Calculations on triclinic RbSeS4 (P-1, #2) with r²SCAN+rVV10 yield a total spin moment of 0.00 μB/formula unit.